## Sc4Si3 (space group I-43d)
r2SCAN+rVV10 results
unit-cell volume: 545.2 Å³
number of formula units Z: 4
volume per atom: 19.47 Å³

## lithium zinc oxide (Li₂ZnO₂) (space group P2₁/c)
DFT (PBE) results
unit-cell volume: 214.4 Å³
number of atoms in the cell: 20

## hcp Ga
DFT (PBEsol) results
unit-cell volume: 35.67 Å³
number of atoms in the cell: 2

## PdGeS (space group Pca2₁)
DFT (r2SCAN) results
unit-cell volume: 207.1 Å³
number of atoms in the cell: 12

## tin cadmium telluride (SnCd₄Te₅) (space group R3m)
DFT (PBEsol) results
unit-cell volume (hexagonal axes): 1082 Å³
number of formula units Z: 3
volume per atom: 36.08 Å³

## Ni₂CuSn₄ intermetallic (space group R-3m)
PET-OMat-S (machine-learned potential) results
unit-cell volume (hexagonal axes, 21 atoms): 403.3 Å³

## Y₂Cu₂Ga intermetallic (space group Cmmm)
DFT (PBEsol) results
unit-cell volume (10 atoms): 193.2 Å³

## tungsten molybdenum carbide (WMo₂C₃) (space group P-6m2)
DFT-LDA results
unit-cell volume (Z = 1): 60.28 Å³

## bismuth gallium selenide (Bi₄Ga₂Se₉) (space group C2/m)
r2SCAN+rVV10 results
unit-cell volume (Z = 2): 861.9 Å³

## Ge₃Si (space group Pmma)
DFT (PBEsol) results
unit-cell volume: 175.9 Å³
number of formula units Z: 2

## indium aluminum phosphide (In₂Al₅P₇) (space group R3m)
PET-OMAD-S (machine-learned potential) results
unit-cell volume (hexagonal axes, 42 atoms): 915.2 Å³
volume per atom: 21.79 Å³

## copper hafnium phosphide (Cu₂HfP₂) (space group C2/m)
DFT (r2SCAN) results
unit-cell volume (Z = 2): 152.0 Å³
volume per atom: 15.20 Å³

## AuAgSn4 (space group Imma)
DFT (PBEsol) results
remark: doubtful: it relaxed to a cell whose proportions differ from the given one's by over 8%
unit-cell volume (Z = 8): 1190 Å³

## Li2MgRhO4 (space group P2/m)
DFT (r2SCAN) results
unit-cell volume (8 atoms): 72.72 Å³

## magnesium beryllium zirconium nitride (Mg₃Be₂Zr₂N₆) (space group R-3m)
DFT (PBEsol) results
unit-cell volume (hexagonal axes): 389.2 Å³
number of atoms in the cell: 39

## ZrAsPS₆ (space group Pm)
PET-OMAD-S (machine-learned potential) results
unit-cell volume: 457.4 Å³
number of formula units Z: 2
volume per atom: 25.41 Å³

## magnesium cadmium telluride (MgCd₃Te₄) (space group P-43m)
hybrid DFT (HSE06) results
unit-cell volume: 279.0 Å³
number of formula units Z: 1

## Nb₇Mn₆ intermetallic (space group R-3m)
PET-OMat-S (machine-learned potential) results
unit-cell volume (hexagonal axes, 39 atoms): 585.0 Å³
volume per atom: 15.00 Å³

## tantalum carbide (Ta₄C₃) (space group Pm-3m)
DFT (r2SCAN) results
unit-cell volume (7 atoms): 86.66 Å³
volume per atom: 12.38 Å³

## bismuth ruthenium iron oxide (BiRuFe₂O₆) (space group R3)
PET-OMat-S (machine-learned potential) results
remark: not the ground state
unit-cell volume (hexagonal axes): 359.0 Å³
number of formula units Z: 3

## PbZn₄S₂Se₃ (space group R3m)
SG4 results
unit-cell volume (hexagonal axes): 708.3 Å³
number of formula units Z: 3
volume per atom: 23.61 Å³

## stannite-type Cu₂ZnSnSe₄
r2SCAN+D3 results
unit-cell volume: 363.2 Å³
number of atoms in the cell: 16

## CoIrAl₂ intermetallic (space group Fm-3m)
DFT (PBE) results
unit-cell volume (Z = 4): 204.7 Å³
volume per atom: 12.79 Å³

## Sc4AsSe4 (space group I4/m)
DFT (r2SCAN) results
unit-cell volume (Z = 2): 404.5 Å³

## yttrium silver germanide (Y₂AgGe) (space group Amm2)
MACE-MPA-0 (machine-learned potential) results
unit-cell volume (Z = 2): 194.9 Å³

## B1 AgCl
RPBE results
unit-cell volume: 191.8 Å³
number of formula units Z: 4

## ordered Ta₀.₅Nb₂.₅Ir (space group P-4m2)
DFT (r2SCAN) results
unit-cell volume (8 atoms): 136.5 Å³

## Ba₅Sr₂In₅ intermetallic (space group R-3m)
DFT (r2SCAN) results
unit-cell volume (hexagonal axes, Z = 3): 1469 Å³
volume per atom: 40.81 Å³

## CdCuOS (space group P4/nmm)
MACE-MPA-0 (machine-learned potential) results
unit-cell volume: 135.8 Å³
number of atoms in the cell: 8
volume per atom: 16.97 Å³

## La2SnOS4 (space group Pbam)
r2SCAN+rVV10 results
unit-cell volume (Z = 2): 327.4 Å³

## BaSr₅O₂S₄ (space group Cm)
hybrid DFT (HSE06) results
unit-cell volume: 589.2 Å³
number of formula units Z: 2

## HfSi₆C₇ (space group R3m)
MACE-MPA-0 (machine-learned potential) results
unit-cell volume (hexagonal axes, 42 atoms): 477.1 Å³